DFT results

Tl$_2$CdMnCl$_6$ in No. 148 by r²SCAN+U+rVV10 → sizes of spin moments (with spin-orbit coupling, Mn) 4.46 μB
Au$_2$GaTa$_2$Se$_4$ in No. 156 by r²SCAN+rVV10 → sizes of spin moments (with spin-orbit coupling, Ta) 0.23 μB
Cs3Bi2 in C2/c by r²SCAN+rVV10 → sizes of spin moments (with spin-orbit coupling, Bi) 0.00 μB, net spin moment (with spin-orbit coupling) 0.00 μB per formula unit
double perovskite La$_2$CuIrO$_6$ in No. 14 by r²SCAN → sizes of spin moments (with spin-orbit coupling, Cu) 0.58 μB
Ra$_2$CmSbO$_6$ in No. 225 by r²SCAN → sizes of spin moments (with spin-orbit coupling, Cm) 6.16 μB
Ta$_3$MnAl$_2$C in No. 227 by r²SCAN → sizes of spin moments (with spin-orbit coupling, Mn) 2.76 μB, net spin moment (with spin-orbit coupling) 2.24 μB per formula unit
Ba$_2$CaCuSb$_2$F$_{14}$ in No. 15 by r²SCAN → sizes of spin moments (with spin-orbit coupling, Cu) 0.75 μB, net spin moment (with spin-orbit coupling) 1.00 μB per formula unit
Ni6Pt5 in P1 by r²SCAN → sizes of spin moments (with spin-orbit coupling, Ni) 0.94 μB, sizes of spin moments (with spin-orbit coupling, Pt) 0.33 μB, net spin moment (with spin-orbit coupling) 6.77 μB per formula unit
TiPdAu$_2$ in No. 59 by r²SCAN → sizes of spin moments (with spin-orbit coupling, Ti) 0.34 μB
LiCeTeSe in No. 160 by r²SCAN+rVV10 → sizes of spin moments (with spin-orbit coupling, Ce) 1.01 μB
Na3Mn2US6 in C2/m by r²SCAN → sizes of spin moments (with spin-orbit coupling, Mn) 4.35 μB, sizes of spin moments (with spin-orbit coupling, U) 1.09 μB, net spin moment (with spin-orbit coupling) 0.93 μB per formula unit
MnPtZn2 in I4/mmm by r²SCAN → sizes of spin moments (with spin-orbit coupling, Mn) 3.97 μB
K$_4$Tl$_3$MnO$_8$ in No. 12 by r²SCAN → sizes of spin moments (with spin-orbit coupling, Mn) 3.32 μB
TiIr in No. 221 by r²SCAN → sizes of spin moments (with spin-orbit coupling, Ti) 0.21 μB, sizes of spin moments (with spin-orbit coupling, Ir) 0.44 μB, net spin moment (with spin-orbit coupling) 0.68 μB per formula unit
HfMnGe in No. 189 by r²SCAN → sizes of spin moments (with spin-orbit coupling, Hf) 0.30 μB, sizes of spin moments (with spin-orbit coupling, Mn) 3.34 μB, net spin moment (with spin-orbit coupling) 2.82 μB per formula unit
SrPbMnBr$_6$ in No. 163 by r²SCAN+U+rVV10 → sizes of spin moments (with spin-orbit coupling, Mn) 4.56 μB
CoNpI$_6$ in No. 12 by r²SCAN+U+rVV10 → sizes of spin moments (with spin-orbit coupling, Co) 2.61 μB, sizes of spin moments (with spin-orbit coupling, Np) 2.99 μB
Cl6Li2U in P-31m by r²SCAN+U → sizes of spin moments (with spin-orbit coupling, U) 1.78 μB, net spin moment (with spin-orbit coupling) 1.90 μB per formula unit
NiPt$_5$ in No. 65 by r²SCAN → sizes of spin moments (with spin-orbit coupling, Ni) 1.05 μB, sizes of spin moments (with spin-orbit coupling, Pt) 0.19 μB, net spin moment (with spin-orbit coupling) 1.91 μB per formula unit
YbCo$_3$P$_2$ in No. 59 by r²SCAN → sizes of spin moments (with spin-orbit coupling, Yb) 0.16 μB, net spin moment (with spin-orbit coupling) 0.74 μB per formula unit
Na2BaUF8 in P1 by r²SCAN+U → sizes of spin moments (with spin-orbit coupling, U) 1.60 μB, net spin moment (with spin-orbit coupling) 1.89 μB per formula unit
Zr$_6$CrTe$_2$ in No. 189 by r²SCAN → sizes of spin moments (with spin-orbit coupling, Cr) 2.62 μB
K$_2$MnU$_3$O$_{11}$ in No. 167 by r²SCAN+U → sizes of spin moments (with spin-orbit coupling, Mn) 4.28 μB, net spin moment (with spin-orbit coupling) 4.99 μB per formula unit
TaMo$_2$Cr in No. 99 by r²SCAN → sizes of spin moments (with spin-orbit coupling, Cr) 0.70 μB
AuCr$_2$S$_4$ in No. 227 by r²SCAN → sizes of spin moments (with spin-orbit coupling, Cr) 2.72 μB, net spin moment (with spin-orbit coupling) 5.31 μB per formula unit
CuMnSnTe3 in P21/m by r²SCAN+rVV10 → sizes of spin moments (with spin-orbit coupling, Mn) 4.22 μB, net spin moment (with spin-orbit coupling) 4.33 μB per formula unit
Ni2Rb2Te4U in P-1 by r²SCAN+rVV10 → sizes of spin moments (with spin-orbit coupling, Ni) 0.85 μB, sizes of spin moments (with spin-orbit coupling, U) 2.10 μB
BaAc$_3$Fe$_4$O$_{12}$ in No. 38 by r²SCAN+U → sizes of spin moments (with spin-orbit coupling, Fe) 3.81 μB
Na$_4$NpO$_5$ in No. 87 by r²SCAN+U → sizes of spin moments (with spin-orbit coupling, Np) 0.93 μB
Fe$_5$Rh$_2$Pt in No. 139 by r²SCAN → sizes of spin moments (with spin-orbit coupling, Rh) 1.07 μB, sizes of spin moments (with spin-orbit coupling, Pt) 0.58 μB, net spin moment (with spin-orbit coupling) 18.15 μB per formula unit
Cl2Cs2I4U in C2/m by r²SCAN+U → sizes of spin moments (with spin-orbit coupling, U) 1.79 μB, net spin moment (with spin-orbit coupling) 1.91 μB per formula unit
TaFePd14 in P4/mmm by r²SCAN → sizes of spin moments (with spin-orbit coupling, Fe) 3.59 μB, net spin moment (with spin-orbit coupling) 4.71 μB per formula unit